Calculated properties

SnS (Cmc21), valence-band holes by HSE06+SOC => thermopower S with 1e+18 carriers/cm³ at 300 K 425 uV/K, thermopower S with 1e+19 carriers/cm³ at 300 K 233 uV/K, thermopower S with 1e+20 carriers/cm³ at 300 K 86 uV/K, thermopower S with 1e+21 carriers/cm³ at 300 K 44 uV/K
HfSi3C4 (Amm2), Imm2 order with 42% unlike pairs by DFT (r2SCAN) => photon energy at which the absorption coefficient reaches 10 μm⁻¹ 2.995 eV, R at 589 nm 28.66 %, index of refraction n for 589 nm light 3.304, k (589 nm) 0.026, index of refraction n for 193 nm light 2.774, k (193 nm) 2.020
ScCuSi (P63/mmc), +1.6% biaxial strain in the (0001) plane by DFT (LDA) => lowest zone-centre optic mode frequency (negative when imaginary) -178.6 cm⁻¹
CrZn3 (I4/mmm), spins ferromagnetic by DFT (r2SCAN) => net magnetic moment μ 0.85 μB/atom
Tl2CrU2S6 (C2/m) by r2SCAN+rVV10 => DOS at E_F 0.26 per eV per atom
Sc2GeSe4 (Fd-3m) by HSE06+SOC => n_i at 600 K 3.5e+15 cm^-3, n_i at 900 K 3.1e+17 cm^-3
MgPd2Sb (I4/mmm) by DFT (r2SCAN) => modulus of rigidity 30 GPa, Young's modulus 84 GPa
MnO2 (R-3m) by r2SCAN+U+rVV10 => energy above the convex hull 71 meV/atom, density 4.60 g/cm^3; vs lab value: MnO2 (phase not stated): density 5.03 g/cm³ (synthetic)
Gd(OH)Se (P21/m) by hybrid DFT (HSE06) => theoretical E_g (direct) 3.79 eV
RhIrTe4 (P2/m) by r2SCAN+rVV10 => electric field gradient V_zz at Rh 1.84 ×10²¹ V/m², EFG asymmetry parameter η at the Rh site 0.21
silicon strontium oxynitride glass (Si0.93Sr0.07O0.305N1.083) by r2SCAN+rVV10 (remark: a learned potential made the glass) => density 3.111 g/cm^3, Young's modulus 210.950 GPa, mean cationic coordination number ⟨CN⟩ 4.245, bond length averaged over all bonds 1.837 Å, E_form -1.489 eV/atom
K3Ta2AsS11 (Cc) by DFT (PBE) => ΔE_f -0.84 eV/atom
Fe2Co3Ge (P-3m1) by DFT (r2SCAN) => resistivity × MFP, worst axis 20.0 ×10⁻¹⁶ Ω m², degree of transport spin polarisation 95 %
Cu2MgSiSe4 (I-42m) by DFT (PBEsol) => modulus of rigidity 24 GPa, Young's modulus 65 GPa
MnCu8Zn2 (P-1) by DFT (r2SCAN) => 11 component of the elastic stiffness tensor in Voigt notation 236 GPa, 12 component of the elastic stiffness tensor in Voigt notation 88.9 GPa, 13 component of the elastic stiffness tensor in Voigt notation 101 GPa, 22 component of the elastic stiffness tensor in Voigt notation 243 GPa, 23 component of the elastic stiffness tensor in Voigt notation 94.6 GPa, 33 component of the elastic stiffness tensor in Voigt notation 233 GPa
Ce11BiO24 (P2/m) by DFT (r2SCAN) => volume 13.4 Å^3/atom